DFT results

We ran LDA on Re3Ir [Pm-3m] and found that its unit cell volume (4 atoms) is 56.32 Å³ and its volume per atom is 14.08 Å³.

We ran PBEsol on elpasolite-type InAgCs₂F₆ and found that its unit cell volume is 732.3 Å³ and its number of formula units Z is 4.

We ran MACE-MPA-0 (machine-learned potential) on Sn₂Mn₂InLi [Imma, orthorhombic] and found that its unit cell volume is 496.7 Å³, its number of atoms in the cell is 24 and its volume per atom is 20.70 Å³.

We ran HSE06 on Al₇GaMn₃CaTe₁₆ [P1, triclinic] and found that its unit cell volume is 922.6 Å³, its number of formula units Z is 1 and its volume per atom is 32.95 Å³.

When BeKBO₃ [Cc, monoclinic] is calculated with r²SCAN+rVV10, the unit cell volume (Z = 4) is 320.4 Å³.

When Al₂Ga₅SbAs₆ [R3m, rhombohedral] is calculated with PBEsol, the unit cell volume (hexagonal axes) is 992.7 Å³, the number of formula units Z is 3 and the volume per atom is 23.64 Å³.

When MnSrBaTeO₆ [F4̄3m, cubic] is calculated with HSE12s (remark: not the ground state), the unit cell volume is 531.7 Å³, the number of formula units Z is 4 and the volume per atom is 13.29 Å³.

We ran PET-OMat-S (machine-learned potential) on InPdZr₆ [I4/mmm, tetragonal] and found that its unit cell volume (Z = 2) is 349.7 Å³ and its volume per atom is 21.85 Å³.

When YbAg2Si2 [I4/mmm] is calculated with r²SCAN, the unit cell volume (Z = 2) is 185.1 Å³.

We ran BLYP on Bi₂Ba [C2/m, monoclinic] and found that its unit cell volume (12 atoms) is 530.9 Å³.

We ran r²SCAN+U on NpMnKCl₆ [P3̄1c, trigonal] and found that its unit cell volume is 557.5 Å³ and its number of atoms in the cell is 18.

We ran HSE06 on FeSi-type RuSi and found that its unit cell volume (8 atoms) is 102.7 Å³ and its volume per atom is 12.84 Å³.

We ran r²SCAN+rVV10 on CsCu7 [C2/m] and found that its unit cell volume (64 atoms) is 1503 Å³ and its volume per atom is 23.49 Å³.

We ran HSE06 on beta-NaFeO2-type GaLiSe₂ and found that its unit cell volume (Z = 4) is 376.3 Å³.

When Ni₃Co₆BaAs₅ [P6₃/mmc, hexagonal] is calculated with PBE, the unit cell volume is 441.0 Å³ and the number of atoms in the cell is 30.

We ran r²SCAN on Ti₁₂Si₁₇As₇ [Amm2, orthorhombic] and found that its unit cell volume is 1083 Å³ and its number of atoms in the cell is 72.

When CdPb₂S₂Se [P3m1, trigonal] is calculated with N12, the unit cell volume is 148.9 Å³ and the number of formula units Z is 1.

When Au5Si2 [Cmcm] is calculated with r²SCAN, the unit cell volume is 501.2 Å³, the number of formula units Z is 4 and the volume per atom is 17.90 Å³.

When Mo₃Fe₂Cu₂O₁₂ [Pbcn, orthorhombic] is calculated with r²SCAN+U, the unit cell volume is 1161 Å³ and the number of formula units Z is 4.

When pyrochlore Zr₂Nd₂O₇ is calculated with r²SCAN, the unit cell volume is 1228 Å³ and the number of atoms in the cell is 88.

When A15 Nb3Sn [Pm-3n] is calculated with vdW-DF-cx, the unit cell volume (Z = 2) is 146.0 Å³.

When TaHfMg₂N₄ [P2/m, monoclinic] is calculated with SevenNet-0 (machine-learned potential), the unit cell volume (Z = 1) is 87.69 Å³ and the volume per atom is 10.96 Å³.

We ran r²SCAN+rVV10 on GdLaNa₂Te₄ [Cccm, orthorhombic] and found that its unit cell volume is 1043 Å³, its number of formula units Z is 4 and its volume per atom is 32.58 Å³.

When In₃Au₂Ca₃ [P6̄2m, hexagonal] is calculated with r²SCAN, the unit cell volume is 203.0 Å³ and the number of formula units Z is 1.

When HfSi₂O₆ [C2, monoclinic] is calculated with PET-OMAD-S (machine-learned potential), the unit cell volume (Z = 2) is 279.5 Å³.

We ran r²SCAN+D3(BJ)-ATM on Zn₂ZrSi [P4/mmm, tetragonal] and found that its unit cell volume is 62.29 Å³ and its number of atoms in the cell is 4.

We ran r²SCAN on Cu₂SrO₄ [Cmmm, orthorhombic] and found that its unit cell volume (Z = 2) is 194.5 Å³.

When ilmenite-type MgGeO₃ [R3̄, rhombohedral] is calculated with LDA, the unit cell volume (hexagonal axes, Z = 6) is 285.7 Å³.

We ran r²SCAN on Ni₃Ge₄ [C2/m, monoclinic] and found that its unit cell volume (Z = 2) is 200.6 Å³.

When Sr3In2Ge [Pnma] is calculated with r²SCAN, the unit cell volume is 878.6 Å³ and the number of formula units Z is 4.

When NiZr₃ [P4/mmm, tetragonal] is calculated with r²SCAN, the unit cell volume is 78.28 Å³ and the number of formula units Z is 1.

We ran TPSSh on BaNiO2 [Cmcm] and found that its unit cell volume (16 atoms) is 250.3 Å³.